NiGe(001) [Pnma] covered by ScAl3(100) [Pm-3m] by r²SCAN+rVV10 -> work per unit area to separate the interface into two free surfaces 2.54 J/m2, minimum interfacial distance 2.42 Å, contact potential difference (CPD) -0.91 eV
tetragonal CuMgZnAlS4 [I-4, #82] by PET-MAD-S 1.6 (machine-learned potential) -> E_form -1.16 eV atom⁻¹
tetragonal magnesium rhodium phosphide MgRh2P2 [I4/mmm, #139] by DFT-r2SCAN -> plasma frequency ω_p 2.47 eV, rms electron group velocity at E_F 3.86 ×10⁵ m/s, electrical resistivity times electron MFP 33.6 ×10⁻¹⁶ Ω m², minimum plasma frequency 2.18 eV, Drude plasma energy (maximum over directions) 2.97 eV, resistivity–mean free path product along the best axis 22.3 ×10⁻¹⁶ Ω m²
orthorhombic niobium nitride Nb3N [Pnma, #62] by DFT (LDA) -> calculated electronic band gap 0.00 eV
triclinic C10H8Cl2F2N2Pt [P-1, #2], at 1 GPa by r²SCAN+D3(BJ) (remark: without LO-TO splitting) -> ω_max(Γ) 3245 cm^-1
hexagonal Ca-Rh-Ga-Sn compound CaRh3GaSn [P-6m2, #187] by DFT-r2SCAN -> average volume per atom 18.5 Å^3/atom
orthorhombic ordered InTe0.75Se0.25 [Pmn21, #31] by r²SCAN+rVV10 -> m*_h,a 0.29 m0, hole effective mass along the b axis 0.32 m0, hole effective mass along the c axis 0.93 m0
cubic silver tantalum sulfide Ag3TaS4 [P-43m, #215], free carriers (electrons) by r²SCAN with spin–orbit coupling -> S (600 K, doping 1e+18 cm⁻³) -660 μV K⁻¹, S (600 K, doping 1e+19 cm⁻³) -463 μV K⁻¹, S (600 K, doping 1e+20 cm⁻³) -278 μV K⁻¹, S (600 K, doping 1e+21 cm⁻³) -112 μV K⁻¹
CaB2O2(OH)4 [C2/c] by DFT-r2SCAN -> percent change in lattice parameter a per 1% change in volume 0.37, axial strain ε_b (%) at a volume strain of 1% 0.48, per cent change in c-axis length for a unit-cell volume change of 1 per cent 0.14
trigonal LiSb4Te7 [P-3m1, #164] by optB86b-vdW -> net magnetization 0.00 μB per atom
monoclinic TeOF2 [P21, #4] by r²SCAN+rVV10 and r²SCAN -> dominant Raman mode frequency 507 cm^-1, percent of the area under the Raman spectrum due to the strongest band 16, scattering efficiency of the strongest Raman line 200 ×10⁻⁹ per cm per sr, total Raman scattering efficiency 1300 ×10⁻⁹ per cm per sr, Tr(ε_∞)/3 3.24
cubic IrPTe [P213, #198], at 600 K by DFT-r2SCAN -> median mean free path of heat carriers 82 nm, median group velocity of heat-carrying phonons 2.6 km/s, median τ_ph (heat carriers) 35 ps
tetragonal Ti-Nb-Cu-Al compound TiNbCu4Al2 [P4/mmm, #123], +2% biaxial strain in the (001) plane by WC (remark: doubtful) -> net magnetization 0.09 μB per atom
tetragonal TaO(AsO4) [P4/n, #85], free carriers (electrons) by r²SCAN with spin–orbit coupling -> peak thermoelectric power factor per relaxation time at 300 K 5.4 ×10¹⁰ W/(m K² s), peak thermoelectric power factor per relaxation time at 600 K 15 ×10¹⁰ W/(m K² s), peak thermoelectric power factor per relaxation time at 900 K 30 ×10¹⁰ W/(m K² s)
RbLiAc2S4 [Cmcm] by r²SCAN+rVV10 -> average volume per atom 29.3 Å^3/atom
rhombohedral Sc-Ni-Rh-Au compound Sc4NiRh2Au [R-3m, #166] by DFT-r2SCAN -> average QTAIM atomic volume of Sc 10.5 Å3, average QTAIM atomic volume of Ni 19.6 Å3, average QTAIM atomic volume of Rh 24.7 Å3, average QTAIM atomic volume of Au 25.6 Å3
hexagonal Ba-Mg-Sn compound Ba2Mg6Sn3 [P-62m, #189] by DFT-r2SCAN -> 400–700 nm absorption cross section per volume of a sphere in water in the small-particle limit 12 μm²/μm³, 700–1350 nm absorption cross section per volume of a sphere in water in the small-particle limit 3.9 μm²/μm³
Te-I(11-20) surface, outermost layer Te, subsurface 2 Te, from the bulk band edges by r²SCAN+rVV10 -> surface electron affinity 4.54 eV [measured: Te (hexagonal, P3121): surface electron affinity 4.44 eV]
monoclinic potassium dysprosium scandium telluride K3DySc2Te6 [C2/m, #12] by r²SCAN+rVV10 shifted to the HSE06 gap (remark: 4f levels left out) -> calculated absorption edge offset above E_g 0.74 eV, direct optical absorption onset E_onset at 10 μm⁻¹ 2.54 eV, absorption coefficient at 589 nm from direct transitions 0.00 per μm, η_max of an ideal 0.5 μm thick solar cell (direct transitions only) 9.0 %
monoclinic potassium plutonium sulfide K2PuS3 [C2/m, #12] by r²SCAN+rVV10 shifted to the HSE06 gap -> n (λ = 589 nm, E nearly ⊥ ab) 2.24, refractive index for 589 nm light polarised parallel to the b-axis 2.85, refractive index at 589 nm in a direction 10° from the a axis 2.81
Sc4Sn3 [I-43d] by DFT-r2SCAN -> E_form -0.72 eV atom⁻¹
trigonal zirconium selenide ZrSe2 [P-3m1, #164], temperature: 300, bands: hse06, carriers: electrons, doping: 19 by strained cells' levels (r²SCAN, without spin-orbit coupling) -> deformation potential Ξ of the conduction band 3.2 eV
monoclinic NaY(PO4)F [C2/m, #12] by DFT-r2SCAN -> √⟨u_a²⟩ of F at 298 K 0.079 Å, rms vibrational amplitude of F in the b direction at 298 K 0.133 Å, rms vibrational amplitude of fluorine in the c direction at 298 K 0.089 Å
orthorhombic Pd-Pt-In compound Pd14PtIn [Amm2, #38] by DFT-r2SCAN -> E_form -0.11 eV atom⁻¹